Calculations on Al2CO in P-4m2 (at 300 K) with r2SCAN yield an a-axis κph within one 100 nm crystallite of 35 W/m·K, a κL along b in a single 100 nm grain of 35 W/m·K and a phonon thermal conductivity in the c direction inside one 100 nm grain of 24 W/m·K.

Calculations on orthorhombic Ag5 Al1 Y6 in Cmmm, orthorhombic with r2SCAN yield an optical dielectric constant (real part, 633 nm) of -2.9 and an imaginary part of the dielectric constant at a wavelength of 633 nm of 10.